With r2SCANh, we obtain for Pd [Fm-3m] a cell volume (4 atoms) of 59.60 Å³.
Calculations on monoclinic Pb3CdS4 [C2/m] with PET-OMAD-S (machine-learned potential) yield a cell volume (Z = 2) of 386.1 Å³.
Calculations on triclinic CuSnF6 [P-1] with r2SCAN+rVV10 yield a cell volume of 100.3 Å³ and a number of formula units Z of 1.
Calculations on scheelite-type HfGeO4 with PBEsol yield a cell volume (24 atoms) of 248.2 Å³.
Calculations on monoclinic Li2Pb2CuB4O10 [C2/c] with r²SCAN yield a cell volume of 918.1 Å³ and a number of atoms in the cell of 76.
Calculations on monoclinic Bi3SbTe6 [Pm] with r2SCAN+rVV10 yield a cell volume (Z = 1) of 345.2 Å³.
Calculations on orthorhombic W2In2PGe [Amm2] with LDA yield a cell volume (12 atoms) of 222.8 Å³.
With PBEsol, we obtain for MnCu2Al Heusler alloy a cell volume (Z = 4) of 199.8 Å³.